First-principles data

MnKCl<sub>3</sub> [Pnma]
functional: r²SCAN+U
EFG tensor eigenvalue V<sub>zz</sub> for K: -0.88 ×10²¹ V/m²
EFG asymmetry parameter η at the K site: 0.96
K NQCC (absolute value): 1.28 MHz
highest K NQR frequency: 0.732 MHz
EFG tensor eigenvalue V<sub>zz</sub> for Mn: -2.63 ×10²¹ V/m²
EFG asymmetry parameter η at the Mn site: 0.78

C12H8MoN2O4Zn [P21/m]
functional: r²SCAN+rVV10
EFG tensor eigenvalue V<sub>zz</sub> for Zn: -2.91 ×10²¹ V/m²
EFG asymmetry parameter η at the Zn site: 0.15
Zn NQCC (absolute value): 8.58 MHz
highest Zn NQR frequency: 2.56 MHz
EFG tensor eigenvalue V<sub>zz</sub> for Mo: 0.84 ×10²¹ V/m²
EFG asymmetry parameter η at the Mo site: 0.77

ZnPb<sub>2</sub>O<sub>2</sub>Br<sub>2</sub> [C2/m]
functional: r²SCAN+rVV10
EFG tensor eigenvalue V<sub>zz</sub> for O: 2.90 ×10²¹ V/m²
EFG asymmetry parameter η at the O site: 0.57
O NQCC (absolute value): 1.79 MHz
highest O NQR frequency: 0.509 MHz
EFG tensor eigenvalue V<sub>zz</sub> for Br: 5.14 ×10²¹ V/m²
EFG asymmetry parameter η at the Br site: 0.02

ThLiNaBr<sub>6</sub> [P-31c]
functional: r²SCAN+rVV10
EFG tensor eigenvalue V<sub>zz</sub> for Br: -7.77 ×10²¹ V/m²
EFG asymmetry parameter η at the Br site: 0.79
Br NQCC (absolute value): 58.0 MHz
highest Br NQR frequency: 31.9 MHz